We ran PBEsol+DMFT on hexagonal TiCo$_{3}$ (P6$_{3}$/mmc) and found that its electronic heat capacity coefficient is 22.144 mJ/(mol K²).

When ScNbCoZn (P4mm) is calculated with PBEsol+DMFT, the electronic heat capacity coefficient is 10.488 mJ/(mol K²).

We ran PBEsol+DMFT on cubic TiCo (Pm$\bar{3}$m) (+2% equibiaxial strain in (110)) and found that its electronic heat capacity coefficient is 9.850 mJ/(mol K²).

When orthorhombic CoAgPtNiAl$_{4}$ (Pmm2) ((2,2) superlattice) is calculated with PBEsol+DMFT, the electronic heat capacity coefficient is 9.128 mJ/(mol K²).

We ran PBEsol+DMFT on orthorhombic HfRh$_{2}$Zn (Immm) and found that its electronic heat capacity coefficient is 2.004 mJ/(mol K²).

When Ta3Mn5Co3Zn (P3m1) is calculated with PBEsol+DMFT, the electronic heat capacity coefficient is 45.82 mJ/(mol K²).

When a (101)-oriented surface of tetragonal GdCo$_{2}$B$_{2}$ (I4/mmm) (thickness t = 9.9 Å) is calculated with PBEsol+DMFT, the electronic heat capacity coefficient is 5.545 mJ/(mol K²).

We ran PBEsol+DMFT on orthorhombic VRuAgAu (Pmmm) and found that its electronic heat capacity coefficient is 23.844 mJ/(mol K²).

We ran PBEsol+DMFT on ScTi3N4 (Cmmm) and found that its electronic heat capacity coefficient is 8.264 mJ/(mol K²).

When trigonal WMo$_{2}$O$_{8}$ (P$\bar{3}$m1) (+3% equibiaxial strain in (0001)) is calculated with PBEsol+DMFT, the electronic heat capacity coefficient is 11.62 mJ/(mol K²).

When monoclinic Co$_{2}$Pt$_{5}$Ni$_{3}$ (C2/m) is calculated with PBEsol+DMFT, the electronic heat capacity coefficient is 110.4 mJ/(mol K²).

When tetragonal Mn$_{14}$RuCo (P4/mmm) is calculated with PBEsol+DMFT, the electronic heat capacity coefficient is 92.11 mJ/(mol K²).

We ran PBEsol+DMFT on orthorhombic CrIrTe (Cmcm) (shear strain of +3.6% between the [010] and [001] directions) and found that its electronic heat capacity coefficient is 3.444 mJ/(mol K²).

When Fe2CoMn3 (P2/m) is calculated with PBEsol+DMFT, the electronic heat capacity coefficient is 39.576 mJ/(mol K²).

When rhombohedral TiVN$_{2}$ (R$\bar{3}$m) (uniaxial [11$\bar{2}$0] strain of +1.2%) is calculated with PBEsol+DMFT, the electronic heat capacity coefficient is 8.872 mJ/(mol K²).

We ran PBEsol+DMFT on tetragonal Co$_{3}$Al$_{4}$ (I4/mmm) (+1.5% equibiaxial strain in (001)) and found that its electronic heat capacity coefficient is 48.013 mJ/(mol K²).